First-principles data

Task: estimate the r2SCAN result for tetragonal MoTi15N17Br15 (space group P4mm).
Answer: formation energy -1.47 eV per atom